Ba5Bi2OTe (P4/mmm) by PBEsol => bulk modulus 34 GPa
La₂Co₂PbGe₃Si₂ (Ima2, No. 46) by MACE-MPA-0 (machine-learned potential) => bulk modulus 89 GPa
La5Cu2Au3Al15 (I4mm) by r²SCAN => bulk modulus 89 GPa
NbNiPt₅ (P4/mmm, No. 123) by r²SCAN => bulk modulus 231 GPa
Ba₈LaCr₇F₄₀ (P1, No. 1) by r2SCAN+U => bulk modulus 48 GPa
Tl₇Te₅ (C2/m, No. 12) by r²SCAN => bulk modulus 16 GPa
Cs₂Sn₂O₃ (Pnma, No. 62) by r2SCAN+rVV10 => bulk modulus 17 GPa
AuGaS₂ (Cc, No. 9) by r²SCAN => bulk modulus 32 GPa
BaPtZn₂Ge (I4mm, No. 107) by r²SCAN => bulk modulus 74 GPa
Ba₃Sr₃P₃ICl₂ (Cm, No. 8) by PET-OMat-S (machine-learned potential) => bulk modulus 27 GPa
Ti2Nb5Mo4 (C2/m) by r²SCAN => bulk modulus 184 GPa
Sr₃ScSn₁₂ (P4/mmm, No. 123) by r²SCAN => bulk modulus 48 GPa